Within r2SCAN meta-GGA, monoclinic As4Ca3In2 (space group C2/m) is found to have an average distance from the In site to its 4 nearest neighbors of 2.710 Å.